Calculations on orthorhombic ordered Cd₀.₂Hg₀.₈Se₀.₂Te₀.₈ (space group Imm2) with PET-OMAD-S (machine-learned potential) yield a formation energy of -0.19 eV per atom.
With DFT-r2SCAN, we obtain for YUAsO (space group P4/nmm) a formation energy of -1.88 eV per atom.
Calculations on Ga4SnSe7 (space group Pc) with optB88-vdW yield a formation energy of -0.57 eV per atom.
With DFT-r2SCAN, we obtain for tetragonal TaCoAl₅ (space group P4/mmm) a formation energy of -0.31 eV per atom.
Calculations on Ca3C3Se (space group Cmmm) with DFT-r2SCAN yield a formation energy of -0.73 eV per atom.
With DFT-r2SCAN, we obtain for orthorhombic SrMg₂Zn₃ (space group Cmcm) a formation energy of -0.16 eV per atom.
With DFT-r2SCAN, we obtain for a chemically disordered alloy of Ti₀.₅Zr₀.₅N (space group Fm3̄m) a formation energy of -1.88 eV per atom.
With DFT-r2SCAN, we obtain for ZrTi3Nb3 (space group P21/m) a formation energy of 0.07 eV per atom.
With optB88-vdW, we obtain for trigonal ordered Mg₀.₂₅Hg₀.₃₇₅Zn₀.₃₇₅Te (space group P3m1) (remark: doubtful: it includes the strain energy of another functional's geometry) a formation energy of -0.39 eV per atom.
Calculations on NiAs-type magnesium selenide (space group P6₃/mmc) with MACE-MPA-0+D3(BJ) (machine-learned potential) yield a formation energy of -1.32 eV per atom. In the lab, MgSe (NaCl type (B1), Fm-3m) shows a formation enthalpy of -272 kJ/mol (298 K).
With r2SCAN+rVV10, we obtain for monoclinic Ba₂PbUS₆ (space group C2/m) a formation energy of -1.69 eV per atom.
With DFT-PBEsol, we obtain for tolbachite (cupric chloride) a formation energy of -0.56 eV per atom. In experiments on it, the formation enthalpy is -0.7604 eV/atom (298 K).
Calculations on rhombohedral BaCa₂Cu₂Ge₂ (space group R3̄m) with DFT-r2SCAN yield a formation energy of -0.47 eV per atom.
With LAK, we obtain for tetragonal Cs₅AuO₂Te (space group P4/mmm) a formation energy of -1.24 eV per atom.
With DFT-r2SCAN, we obtain for ZrInSn (space group Cmcm) a formation energy of -0.42 eV per atom.
With r2SCAN+rVV10, we obtain for rhombohedral Li₂PbHgBr₆ (space group R3) a formation energy of -1.13 eV per atom.
With DFT-r2SCAN, we obtain for MgVRh4Ga2 (space group P4/mmm) a formation energy of -0.70 eV per atom.
Calculations on rhombohedral K₃Ag₃Sb₂ (space group R3̄m) with r2SCAN+rVV10 yield a formation energy of -0.40 eV per atom.
With DFT-PBEsol, we obtain for monoclinic SbTeS (space group C2/m) a formation energy of -0.15 eV per atom.
Calculations on orthorhombic Zr₃Cu₄Zn₄ (space group Immm) with DFT-r2SCAN yield a formation energy of -0.20 eV per atom.
Calculations on MnVO4 (space group Imma) with DFT-HSE06 yield a formation energy of -2.17 eV per atom.
Calculations on rhombohedral Hg₄Cd₃Se₂Te₅ (space group R3m) with DFT-r2SCAN yield a formation energy of -0.37 eV per atom.
Calculations on tetragonal Sm₅Co₇BH₉ (space group P4/nmm) with DFT-r2SCAN yield a formation energy of -0.49 eV per atom.
Calculations on β-mercuric sulfide with rev-vdW-DF2 yield a formation energy of -0.18 eV per atom. Experiment gives it a formation enthalpy of -53.6 kJ/mol, or -0.278 eV/atom (black, cubic).
With DFT-r2SCAN, we obtain for orthorhombic ordered Na₂AgBr₂.₅Cl₀.₅ (space group Cmmm) a formation energy of -1.46 eV per atom.
With r2SCAN+rVV10, we obtain for AgAuSb4 (space group P2/m) a formation energy of 0.06 eV per atom.
With r2SCAN+rVV10, we obtain for Fe3TaSe5 (space group C2) a formation energy of -0.54 eV per atom.
With TM, we obtain for tetragonal WIr₄Ag₃ (space group I4/mmm) a formation energy of 0.34 eV per atom.
With DFT (LDA), we obtain for triclinic MnCr₂Se₄ (space group P1̄) (remark: doubtful: it includes the strain energy of another functional's geometry) a formation energy of -0.46 eV per atom.
Calculations on Sr2Co(CO3)F5 (space group P21/c) with r2SCAN+U yield a formation energy of -2.89 eV per atom.
With r2SCAN+U, we obtain for Cs3NpCl8 (space group Cc) a formation energy of -2.00 eV per atom.
With DFT-r2SCAN, we obtain for orthorhombic KGe₂N₃ (space group Cmc2₁) a formation energy of -0.27 eV per atom.